Simulation summary

r2SCAN meta-GGA gives NaZnP (P4/nmm) an isochoric heat capacity (50 K) of 19.2 J/(mol K), an isochoric heat capacity (100 K) of 45.6 J/(mol K), an isochoric heat capacity (200 K) of 64.8 J/(mol K), an isochoric heat capacity (298 K) of 69.9 J/(mol K), an isochoric heat capacity (600 K) of 73.5 J/(mol K) and an isochoric heat capacity (1000 K) of 74.4 J/(mol K).
r2SCAN meta-GGA gives Ir2O2F3 (C2/c) an isochoric heat capacity (50 K) of 18.2 J/(mol K), an isochoric heat capacity (100 K) of 54.6 J/(mol K), an isochoric heat capacity (200 K) of 105.0 J/(mol K), an isochoric heat capacity (298 K) of 132.3 J/(mol K), an isochoric heat capacity (600 K) of 161.0 J/(mol K) and an isochoric heat capacity (1000 K) of 169.4 J/(mol K).
r2SCAN meta-GGA predicts that Zn2NBr (Pna21) has an isochoric heat capacity (50 K) of 36.8 J/(mol K), an isochoric heat capacity (100 K) of 58.4 J/(mol K), an isochoric heat capacity (200 K) of 74.8 J/(mol K), an isochoric heat capacity (298 K) of 84.0 J/(mol K), an isochoric heat capacity (600 K) of 94.8 J/(mol K) and an isochoric heat capacity (1000 K) of 98.0 J/(mol K).
r2SCAN+rVV10 gives α-Ce(SO4)2·4H2O an isochoric heat capacity (50 K) of 60 J/(mol K), an isochoric heat capacity (100 K) of 133 J/(mol K), an isochoric heat capacity (200 K) of 237 J/(mol K), an isochoric heat capacity (298 K) of 310 J/(mol K), an isochoric heat capacity (600 K) of 423 J/(mol K) and an isochoric heat capacity (1000 K) of 483 J/(mol K).
r2SCAN meta-GGA predicts that Na5Ho4Si4O16F (I-4) has an isochoric heat capacity (50 K) of 93 J/(mol K), an isochoric heat capacity (100 K) of 255 J/(mol K), an isochoric heat capacity (200 K) of 450 J/(mol K), an isochoric heat capacity (298 K) of 552 J/(mol K), an isochoric heat capacity (600 K) of 678 J/(mol K) and an isochoric heat capacity (1000 K) of 720 J/(mol K).
r2SCAN+rVV10 predicts that InSbS3 (Pnma) has an isochoric heat capacity (50 K) of 36.0 J/(mol K), an isochoric heat capacity (100 K) of 72.5 J/(mol K), an isochoric heat capacity (200 K) of 105.5 J/(mol K), an isochoric heat capacity (298 K) of 115.5 J/(mol K), an isochoric heat capacity (600 K) of 122.5 J/(mol K) and an isochoric heat capacity (1000 K) of 124.0 J/(mol K).
r2SCAN meta-GGA predicts that Na5Al(PO4)2F2 (P-3) has an isochoric heat capacity (50 K) of 49 J/(mol K), an isochoric heat capacity (100 K) of 148 J/(mol K), an isochoric heat capacity (200 K) of 266 J/(mol K), an isochoric heat capacity (298 K) of 326 J/(mol K), an isochoric heat capacity (600 K) of 403 J/(mol K) and an isochoric heat capacity (1000 K) of 430 J/(mol K).
r2SCAN+U predicts that Ni2TiO4 (Fd-3m) has an isochoric heat capacity (50 K) of 11.2 J/(mol K), an isochoric heat capacity (100 K) of 46.2 J/(mol K), an isochoric heat capacity (200 K) of 103.6 J/(mol K), an isochoric heat capacity (298 K) of 133.0 J/(mol K), an isochoric heat capacity (600 K) of 161.7 J/(mol K) and an isochoric heat capacity (1000 K) of 169.4 J/(mol K).
r2SCAN meta-GGA predicts that SnGe2O4 (P42/mbc) has an isochoric heat capacity (50 K) of 25.9 J/(mol K), an isochoric heat capacity (100 K) of 63.7 J/(mol K), an isochoric heat capacity (200 K) of 114.8 J/(mol K), an isochoric heat capacity (298 K) of 140.7 J/(mol K), an isochoric heat capacity (600 K) of 164.5 J/(mol K) and an isochoric heat capacity (1000 K) of 170.8 J/(mol K).
r2SCAN+rVV10 gives ZnIn2Se4 (I-4) an isochoric heat capacity (50 K) of 67.2 J/(mol K), an isochoric heat capacity (100 K) of 122.5 J/(mol K), an isochoric heat capacity (200 K) of 158.2 J/(mol K), an isochoric heat capacity (298 K) of 166.6 J/(mol K), an isochoric heat capacity (600 K) of 172.9 J/(mol K) and an isochoric heat capacity (1000 K) of 173.6 J/(mol K).
r2SCAN meta-GGA gives AgZnPO4 (P21/c) an isochoric heat capacity (50 K) of 37.1 J/(mol K), an isochoric heat capacity (100 K) of 66.5 J/(mol K), an isochoric heat capacity (200 K) of 102.2 J/(mol K), an isochoric heat capacity (298 K) of 123.9 J/(mol K), an isochoric heat capacity (600 K) of 154.7 J/(mol K) and an isochoric heat capacity (1000 K) of 166.6 J/(mol K).
r2SCAN meta-GGA predicts that La6Ni6P17 (I-43m) has an isochoric heat capacity (50 K) of 139 J/(mol K), an isochoric heat capacity (100 K) of 339 J/(mol K), an isochoric heat capacity (200 K) of 554 J/(mol K), an isochoric heat capacity (298 K) of 635 J/(mol K), an isochoric heat capacity (600 K) of 699 J/(mol K) and an isochoric heat capacity (1000 K) of 713 J/(mol K).
r2SCAN meta-GGA predicts that GaCr3TiSe8 (R3m) has an isochoric heat capacity (50 K) of 83 J/(mol K), an isochoric heat capacity (100 K) of 195 J/(mol K), an isochoric heat capacity (200 K) of 280 J/(mol K), an isochoric heat capacity (298 K) of 303 J/(mol K), an isochoric heat capacity (600 K) of 318 J/(mol K) and an isochoric heat capacity (1000 K) of 322 J/(mol K).
r2SCAN+U predicts that Co2As2O7 (Cm) has an isochoric heat capacity (50 K) of 37 J/(mol K), an isochoric heat capacity (100 K) of 92 J/(mol K), an isochoric heat capacity (200 K) of 164 J/(mol K), an isochoric heat capacity (298 K) of 202 J/(mol K), an isochoric heat capacity (600 K) of 250 J/(mol K) and an isochoric heat capacity (1000 K) of 264 J/(mol K).
r2SCAN meta-GGA predicts that FeCo3 (P4/mmm) has an isochoric heat capacity (50 K) of 11.6 J/(mol K), an isochoric heat capacity (100 K) of 47.6 J/(mol K), an isochoric heat capacity (200 K) of 80.8 J/(mol K), an isochoric heat capacity (298 K) of 90.4 J/(mol K), an isochoric heat capacity (600 K) of 97.2 J/(mol K) and an isochoric heat capacity (1000 K) of 98.8 J/(mol K).
r2SCAN meta-GGA predicts that CuAlF6 (R-3) has an isochoric heat capacity (50 K) of 14.4 J/(mol K), an isochoric heat capacity (100 K) of 57.6 J/(mol K), an isochoric heat capacity (200 K) of 123.2 J/(mol K), an isochoric heat capacity (298 K) of 155.2 J/(mol K), an isochoric heat capacity (600 K) of 186.4 J/(mol K) and an isochoric heat capacity (1000 K) of 194.4 J/(mol K).
r2SCAN+rVV10 predicts that Mg2CdZn2Te5 (I-4m2) has an isochoric heat capacity (50 K) of 107 J/(mol K), an isochoric heat capacity (100 K) of 180 J/(mol K), an isochoric heat capacity (200 K) of 226 J/(mol K), an isochoric heat capacity (298 K) of 238 J/(mol K), an isochoric heat capacity (600 K) of 247 J/(mol K) and an isochoric heat capacity (1000 K) of 248 J/(mol K).
r2SCAN meta-GGA gives KBrF4 (I4/mcm) an isochoric heat capacity (50 K) of 44.4 J/(mol K), an isochoric heat capacity (100 K) of 83.4 J/(mol K), an isochoric heat capacity (200 K) of 118.8 J/(mol K), an isochoric heat capacity (298 K) of 132.6 J/(mol K), an isochoric heat capacity (600 K) of 144.6 J/(mol K) and an isochoric heat capacity (1000 K) of 147.6 J/(mol K).
r2SCAN meta-GGA predicts that MgCN2 (P63/mmc) has an isochoric heat capacity (50 K) of 4.0 J/(mol K), an isochoric heat capacity (100 K) of 21.2 J/(mol K), an isochoric heat capacity (200 K) of 49.6 J/(mol K), an isochoric heat capacity (298 K) of 63.6 J/(mol K), an isochoric heat capacity (600 K) of 82.0 J/(mol K) and an isochoric heat capacity (1000 K) of 90.8 J/(mol K).
r2SCAN meta-GGA gives Ti3O3N2 (Cmc21) an isochoric heat capacity (50 K) of 12.0 J/(mol K), an isochoric heat capacity (100 K) of 47.2 J/(mol K), an isochoric heat capacity (200 K) of 108.8 J/(mol K), an isochoric heat capacity (298 K) of 144.0 J/(mol K), an isochoric heat capacity (600 K) of 181.6 J/(mol K) and an isochoric heat capacity (1000 K) of 192.8 J/(mol K).
r2SCAN meta-GGA predicts that Heusler Ni2NbAl has an isochoric heat capacity (50 K) of 30.0 J/(mol K), an isochoric heat capacity (100 K) of 60.8 J/(mol K), an isochoric heat capacity (200 K) of 85.6 J/(mol K), an isochoric heat capacity (298 K) of 92.8 J/(mol K), an isochoric heat capacity (600 K) of 98.0 J/(mol K) and an isochoric heat capacity (1000 K) of 99.2 J/(mol K).
r2SCAN+rVV10 predicts that Mg2Te3 (C2/c) has an isochoric heat capacity (50 K) of 53.0 J/(mol K), an isochoric heat capacity (100 K) of 90.5 J/(mol K), an isochoric heat capacity (200 K) of 113.5 J/(mol K), an isochoric heat capacity (298 K) of 119.5 J/(mol K), an isochoric heat capacity (600 K) of 123.5 J/(mol K) and an isochoric heat capacity (1000 K) of 124.0 J/(mol K).
r2SCAN meta-GGA gives Y2(CN2)3 (C2/m) an isochoric heat capacity (50 K) of 22 J/(mol K), an isochoric heat capacity (100 K) of 75 J/(mol K), an isochoric heat capacity (200 K) of 143 J/(mol K), an isochoric heat capacity (298 K) of 178 J/(mol K), an isochoric heat capacity (600 K) of 226 J/(mol K) and an isochoric heat capacity (1000 K) of 250 J/(mol K).
r2SCAN meta-GGA gives monoclinic TcO2 an isochoric heat capacity (50 K) of 4.2 J/(mol K), an isochoric heat capacity (100 K) of 17.4 J/(mol K), an isochoric heat capacity (200 K) of 40.5 J/(mol K), an isochoric heat capacity (298 K) of 54.0 J/(mol K), an isochoric heat capacity (600 K) of 68.1 J/(mol K) and an isochoric heat capacity (1000 K) of 72.3 J/(mol K).